DFT results

Q: What does DFT (r2SCAN) give for tetragonal Mg2Hg4MnZnTe8 in I-42m (remark: another spin order may be lower)?
A: The magnetic moment is 5.00 μB/formula unit.

Q: What does PW91 give for MnHgSSe in R3m (remark: not the ground state)?
A: The total spin moment is 4.99 μB/formula unit.

Q: What does r2SCAN+D4 give for LuOI in C2/m?
A: The total spin moment per formula unit is 0.00 μB.

Task: estimate the DFT (r2SCAN) result for trigonal LaCuO2 in P3m1.
Answer: total magnetic moment 0.00 μB per formula unit

Q: What does DFT (r2SCAN) give for tetragonal Gd2Ni2In in P4/mbm (remark: another spin order may be lower)?
A: The magnetic moment per formula unit is 14.55 μB.

Q: What does r2SCANh give for cubic Mg15NiS16 in Im-3m (remark: the magnetic order is undecided)?
A: The net magnetic moment per f.u. is 2.00 μB.

Task: estimate the DFT (r2SCAN) result for GdNbVN4 in Amm2.
Answer: net magnetic moment 6.55 μB/formula unit

Q: What does r2SCAN+rVV10 give for Ba4PI4F in I222?
A: The magnetic moment per formula unit is 0.00 μB.

Task: estimate the DFT (PBE) result for HfZrSiO6 in C2.
Answer: magnetic moment per formula unit 0.00 μB

Task: estimate the vdW-DF-cx result for AsSe2S in P1.
Answer: total magnetic moment 0.00 μB per formula unit

Q: What does DFT (r2SCAN) give for monoclinic Ti2Te in C2/m?
A: The magnetic moment is 0.00 μB/formula unit.

Q: What does r2SCAN+D4 give for Bi2TaO4F3 in Cm?
A: The total spin moment is 0.00 μB per formula unit.